[PET-OMat-S (machine-learned potential)] tetragonal scandium palladium germanide Sc5PdGe4 (P4/mmm): Voigt–Reuss–Hill shear modulus = 14.25 GPa, isotropic Young's modulus in the Voigt–Reuss–Hill (VRH) scheme = 40.35 GPa, C11 = 91.49 GPa, C12 = 65.70 GPa, C13 = 69.69 GPa, C33 = 140.1 GPa